First-principles data

ilmenite-type MgGeO3 (R-3, rhombohedral), Fe incorporated on the Mg sublattice (FeMg), optimal growth conditions for forming the defect by r2SCAN with HSE06 band edges -> formation energy at the VBM for charge state +3 -4.67 eV, formation energy at the VBM for charge state +2 -3.88 eV, formation energy at the VBM for charge state +1 -2.95 eV, formation energy at the VBM for charge state -1 6.70 eV
YAm2TaO6 (P21/c, monoclinic) by r2SCAN -> m_e* 1.00 m0
NpPd3 (Pm-3m), (110) surface, ending in 2 Pd over NpPd and, on the other side, ending in NpPd over 2 Pd by r2SCAN -> averaged surface energy E_surf 1.69 J m⁻², mean surface stress (f_xx + f_yy)/2 (tension positive) 1.9 N/m
Fr2P2S6 (Immm, orthorhombic) by r2SCAN+SOC -> magnitude of the valence-band spin splitting 0.00 meV, valence-band spin-splitting constant 0.00 eV Å, conduction-electron spin splitting 0.00 meV, spin-splitting parameter α of the conduction band 0.00 eV Å
FeTa2Se4 (C2/m) by r2SCAN -> elastic constant C11 134 GPa, elastic constant C12 43.9 GPa, elastic constant C13 43.3 GPa, elastic constant C22 169 GPa, elastic constant C23 63.4 GPa, elastic constant C33 178 GPa
Cs2USCl5 (I4mm, tetragonal) by r2SCAN+U -> m_e* in the ab plane 6.3 m0
BN(100) (F-43m) with a RbI(100) (Fm-3m) overlayer by r2SCAN+rVV10 -> ideal work of separation 0.33 J m⁻², minimum interfacial distance 2.85 Å, interface dipole -1.03 eV
ScMn6Sn6 (P6/mmm, hexagonal) by r2SCAN -> Mn quadrupolar coupling constant C_Q (absolute value) 34.7 MHz, position of the highest-frequency peak in the manganese NQR spectrum 9.83 MHz
SmBr3 (Cmcm, orthorhombic), 600 K by r2SCAN+rVV10 -> phonon frequency at which cumulative κ_lat reaches 50% of the total 40 cm^-1, phonon frequency at which cumulative κ_lat reaches 90% of the total 111 cm^-1
GaAl3N4 (Cm) by r2SCAN (remark: without LO-TO splitting) -> highest Γ-point phonon frequency 732 cm^-1
LaV2Ir2 (I4/mmm) by r2SCAN -> CIE L* 78, CIE 1976 a* coordinate -3, b* value 10, C* (CIELAB color) 11
Cm3Re2O10 (C2/m) by r2SCAN -> m*_h,b 0.94 m0, a-axis hole effective mass 6.5 m0
Sr3FeSbO7 (I4mm) by r2SCAN+U and HSE06 -> vibrational frequency with the highest IR intensity 296 cm^-1, I_IR of the strongest band 1560 km/mol, total IR intensity 9501 km/mol, largest ω_LO among the polar modes 803 cm^-1
clinoenstatite (MgSiO3) (P21/c), (010) surface by r2SCAN+rVV10 -> surface energy per unit area 1.38 J m⁻²
La4Zn3Bi8(001) surface (I-42m, tetragonal) by r2SCAN -> surface energy per unit area 0.66 J m⁻²
In2SnMoO8 (Cmmm) by r2SCAN -> formation energy relative to the convex hull 84 meV/atom, atomization energy per atom 4.90 eV per atom, density 6.43 g/cm³, heat of formation with spin-orbit effects included -1.859 eV per atom
C3H6N4O3 (C2/c, monoclinic) by r2SCAN+rVV10 -> mean atoms-in-molecules (AIM) basin volume for C 3.9 Å^3, mean atoms-in-molecules (AIM) basin volume for H 2.4 Å^3, mean atoms-in-molecules (AIM) basin volume for O 15.8 Å^3, mean atoms-in-molecules (AIM) basin volume for N 14.0 Å^3
Sc4SiPTe2 (P2/m, monoclinic) by r2SCAN -> abs. cross section per particle volume (small sphere in water, 400–700 nm) 14 μm²/μm³, abs. cross section per particle volume (small sphere in water, 700–1350 nm) 5.1 μm²/μm³
MgPd3As (C2/m, monoclinic) by r2SCAN (remark: metallic, and in good metals electrons carry most of the heat) -> ratio of bulk modulus to shear modulus 3.09, compressional wave velocity 4.45 km s⁻¹, shear wave velocity 2.12 km s⁻¹, mean acoustic wave velocity 2.38 km s⁻¹, θ_Debye 284 K, minimum phonon thermal conductivity 0.77 W/mK
CsEuAt3 (Cmcm, orthorhombic) by r2SCAN+rVV10 -> V/N 48.8 Å³ per atom
CaAuP (P63/mmc) by r2SCAN -> electronic DOS at the Fermi energy 0.053 per eV per atom
YIrZn2 (Pnma, orthorhombic), iridium-193 Mössbauer spectra by r2SCAN -> Ir Mössbauer shift δ (w.r.t. Ir metal) 0.89 mm/s
CaMnTi(PO4)3 (Cc) by r2SCAN+U -> formation energy relative to the convex hull 15 meV/atom, density 3.09 g/cm³
MnIr3Al4 (Pmmm) by r2SCAN -> reflectivity for light of wavelength 450 nm 40 %, reflectivity for light of wavelength 550 nm 43 %, reflectivity for light of wavelength 633 nm 49 %, reflectivity for light of wavelength 650 nm 50 %